Computed values

| compound | functional | remark | electron injection barrier [eV] | hole injection barrier [eV] |
|---|---|---|---|---|
| TiB(001)/ZnGa2O4(100) | r2SCAN+rVV10 with HSE06 band edges | this method failed a lab check: a barrier's change between two metals on one substrate | 0.30 | 4.12 |
| Sc3CoC4 on InAlP2(001) | r2SCAN with HSE06 band edges | this method failed its lab check | 0.74 | 1.49 |
| Th(111)/4H SiC(0001)A | r2SCAN+rVV10 with HSE06 band edges | this method failed a lab check: a barrier's change between two metals on one substrate | 1.66 | 1.48 |
| V2H on diamond(001) | r2SCAN with HSE06 band edges | this method failed its lab check | 3.65 | 1.65 |